At the r2SCAN with HSE06 band edges level, H at an interstitial site in tetragonal ordered Cd0.2Zn0.8Se (space group I-4m2) (in the growth that favours it most) shows a defect formation energy of the +1 charge state for EF at the valence band edge of 0.76 eV and a defect formation energy of the -1 charge state for EF at the valence band edge of 4.00 eV. According to r2SCAN with HSE06 band edges, Mg on Li's site in Li4SeO5 (space group C2/c) (site 8f at 0.2 0.34 0.15, in the growth that favours it most) has a defect formation energy of the +1 charge state for EF at the valence band edge of -1.35 eV, a defect formation energy of the 0 charge state for EF at the valence band edge of 2.09 eV and a defect formation energy of the -1 charge state for EF at the valence band edge of 5.60 eV. At the r2SCAN with HSE06 band edges level, the O vacancy in trigonal Fr3Lu(PO4)2 (space group P-3m1) (site 2d at 1/3 2/3 0.87, in the growth that favours it most) (remark: further charges may be stable) shows a defect formation energy of the +2 charge state for EF at the valence band edge of -3.47 eV, a defect formation energy of the +1 charge state for EF at the valence band edge of -1.83 eV and a defect formation energy of the 0 charge state for EF at the valence band edge of 1.03 eV. At the r2SCAN with HSE06 band edges level, antisite Se on the Cd sublattice in cubic ordered Cd0.125Zn0.875Se (space group F-43m) (in the growth that favours it most) (remark: further charges may be stable) shows a defect formation energy of the +2 charge state for EF at the valence band edge of 0.51 eV, a defect formation energy of the +1 charge state for EF at the valence band edge of 0.84 eV, a defect formation energy of the 0 charge state for EF at the valence band edge of 1.60 eV, a defect formation energy of the -1 charge state for EF at the valence band edge of 3.46 eV and a defect formation energy of the -2 charge state for EF at the valence band edge of 5.29 eV. According to r2SCAN with HSE06 band edges, antisite Zn on the Be sublattice in tetragonal Zn4BeS5 (space group I-4m2) (in the growth that favours it most) (remark: Its formation energy is below zero at every Fermi level, so either the crystal takes up this defect in bulk, or a competing phase that would limit it isn't listed) has a defect formation energy of the 0 charge state for EF at the valence band edge of -0.23 eV. At the r2SCAN with HSE06 band edges level, Cl vacancy in KZn2(BO3)Cl2 (space group R32) (in the growth that favours it most) shows a defect formation energy of the +1 charge state for EF at the valence band edge of -2.19 eV, a defect formation energy of the 0 charge state for EF at the valence band edge of 1.76 eV and a defect formation energy of the -1 charge state for EF at the valence band edge of 6.36 eV. At the r2SCAN with HSE06 band edges level, B vacancy in calcite-type ScBO3 (space group R-3c) (in the growth that favours it most) shows a defect formation energy of the +2 charge state for EF at the valence band edge of 0.94 eV, a defect formation energy of the +1 charge state for EF at the valence band edge of 2.39 eV, a defect formation energy of the 0 charge state for EF at the valence band edge of 5.06 eV, a defect formation energy of the -1 charge state for EF at the valence band edge of 7.40 eV, a defect formation energy of the -2 charge state for EF at the valence band edge of 9.71 eV and a defect formation energy of the -3 charge state for EF at the valence band edge of 12.45 eV. According to r2SCAN with HSE06 band edges, Li incorporated on the Sr sublattice in monoclinic SrZn2(AsO4)2 (space group P2_1/c) (in the growth that favours it most) has a defect formation energy of the +1 charge state for EF at the valence band edge of 2.12 eV, a defect formation energy of the 0 charge state for EF at the valence band edge of 2.49 eV and a defect formation energy of the -1 charge state for EF at the valence band edge of 4.04 eV. According to r2SCAN with HSE06 band edges, interstitial Ca in Ca2Ge3O8 (space group C2/m) (in the growth that favours it most) (remark: further charges may be stable) has a defect formation energy of the +2 charge state for EF at the valence band edge of -2.36 eV. According to r2SCAN with HSE06 band edges, Cl at an interstitial site in orthorhombic ZrO2 (space group Pca2_1) (in the growth that favours it most) (remark: further charges may be stable) has a defect formation energy of the +3 charge state for EF at the valence band edge of 2.78 eV, a defect formation energy of the 0 charge state for EF at the valence band edge of 6.27 eV and a defect formation energy of the -1 charge state for EF at the valence band edge of 7.69 eV. According to r2SCAN with HSE06 band edges, Si incorporated on the Ga sublattice in monoclinic ordered Ga0.75Al0.25N (space group Pm) (site 1b at 0.0 0.5 0.5, in the growth that favours it most) has a defect formation energy of the +1 charge state for EF at the valence band edge of -2.40 eV and a defect formation energy of the 0 charge state for EF at the valence band edge of 1.28 eV. At the r2SCAN+rVV10 with HSE06 band edges level, P vacancy in Ca6Sb2AsP (space group P21/c) (in the growth that favours it most) (remark: further charges may be stable) shows a defect formation energy of the +3 charge state for EF at the valence band edge of -0.03 eV, a defect formation energy of the +2 charge state for EF at the valence band edge of -0.03 eV and a defect formation energy of the +1 charge state for EF at the valence band edge of 0.75 eV.